Sr2NiF6 (space group #164) / PBEsol+U / unit cell volume: 110.9 Å³ / number of atoms in the cell: 9 / volume per atom: 12.32 Å³
GeO2 (space group #60) / r²SCAN / unit cell volume: 332.6 Å³ / number of atoms in the cell: 36
AgBS3 (space group #14) / r²SCAN / unit cell volume: 394.2 Å³ / number of formula units Z: 4
TmTa5B12 (space group #191) / r²SCAN / unit cell volume (18 atoms): 169.6 Å³
AgBiP2S6 (space group P-1) / r2SCAN+rVV10 / unit cell volume (20 atoms): 438.2 Å³
Zn2PI (space group I-42d) / r²SCAN / unit cell volume: 411.4 Å³ / number of atoms in the cell: 16
Zn2PbBi (space group #6) / GGA-PBEsol / unit cell volume: 92.52 Å³ / number of atoms in the cell: 4
TiTaW2 (space group #216) / vdW-DF3-opt2 / unit cell volume (Z = 4): 260.1 Å³